Task: estimate the HSE06 with spin-orbit coupling result for Tl₂Pb₂O₃ [I2₁3, #199].
Answer: conduction-band-edge spin splitting calculated with HSE06 12 meV, HSE06 VBM valley splitting 0.000 meV and HSE06+SOC band gap indirectness (E_dir − Eg) 0.13 eV